Simulation summary

Task: estimate the rMGGAC result for MnPd2 in Fmmm.
Answer: net moment 0.00 μB/formula unit

Task: estimate the r2SCAN result for Na3FeS3 in P2_1/c.
Answer: net moment 0.00 μB/formula unit

Task: estimate the r2SCAN result for Sc6InAl5 in Immm.
Answer: net moment 0.00 μB/formula unit

Task: estimate the PBE result for MoCr2Pb6 in C222 (remark: not the ground state; doubtful).
Answer: net moment 6.42 μB/formula unit

Q: What does PBE+U give for SrFe2B2O6 in I4/mcm?
A: The net moment is 0.00 μB/formula unit.

Task: estimate the LDA result for MnRhPtNi in Pmmm.
Answer: net moment 3.68 μB/formula unit

Q: What does r2SCAN give for thallium pentaphosphide in Pmc2_1?
A: The net moment is 0.00 μB/formula unit.

Task: estimate the r2SCAN result for NaTa2Si4N8 in Pnnm.
Answer: net moment 0.00 μB/formula unit

Q: What does LDA+U give for C12H14MnN4O14 in P-1?
A: The net moment is 5.00 μB/formula unit.

Q: What does r²SCAN+rVV10 give for aluminium orthophosphate in C2/c?
A: The net moment is 0.00 μB/formula unit.

Q: What does PBE+U give for EuNi2Cd9 in P6/mmm (remark: another spin order may be lower)?
A: The net moment is 7.06 μB/formula unit.

Task: estimate the WC result for CrPd in P4/mmm.
Answer: net moment 0.00 μB/formula unit

Q: What does r2SCAN give for iron hemiboride in I4/mcm?
A: The net moment is 4.43 μB/formula unit.

Q: What does r²SCAN+rVV10 give for LiTaCoGa in F-43m?
A: The net moment is 0.00 μB/formula unit.

Task: estimate the r2SCAN result for GaGeVO6 in C2.
Answer: net moment 0.00 μB/formula unit

Q: What does HSE06 give for CuP2MoSe6 in C2/c (remark: another spin order may be lower)?
A: The net moment is 3.0 μB/formula unit.

Q: What does vdW-DF3-opt2 give for Sc2Co in I4/mcm?
A: The net moment is 0.00 μB/formula unit.

Task: estimate the HSE06 result for SiONH in Cc.
Answer: net moment 0.00 μB/formula unit

Q: What does r2SCAN give for Mg3Pt4Zn in P4/mmm?
A: The net moment is 0.00 μB/formula unit.

Task: estimate the r2SCAN result for Cu2Mo4O13 in P2/c.
Answer: net moment 0.00 μB/formula unit

Task: estimate the MS-B86bl result for LaIrSbO6 in P-31c (remark: another spin order may be lower).
Answer: net moment 1.00 μB/formula unit

Q: What does r2SCAN give for SrPdFeSb2 in F222?
A: The net moment is 0.00 μB/formula unit.

Task: estimate the LDA+SOC result for Mn5Co in Cmmm.
Answer: net moment 0.00 μB/formula unit

Task: estimate the r²SCAN+rVV10 result for CaPb4Te5 in I4/mmm.
Answer: net moment 0.00 μB/formula unit

Q: What does LDA give for CoPd in R-3m?
A: The net moment is 2.06 μB/formula unit.

Q: What does r2SCAN give for TlCu3Ga4O12 in C2/m?
A: The net moment is 0.00 μB/formula unit.

Q: What does OFR2 give for L10 PtMn?
A: The net moment is 0.00 μB/formula unit.

Task: estimate the PBEsol result for MnFe7 in I4/mmm.
Answer: net moment 15.56 μB/formula unit

Task: estimate the r2SCAN result for AcPaO4 in P4/mmm.
Answer: net moment 0.00 μB/formula unit

Q: What does r2SCAN give for K2PtC2 in P-3m1?
A: The net moment is 0.00 μB/formula unit.

Task: estimate the r²SCAN+U result for barium manganese tantalate in P-3m1.
Answer: net moment 0.00 μB/formula unit

Task: estimate the r2SCAN result for Hf2MoAl in P4/mmm.
Answer: net moment 0.00 μB/formula unit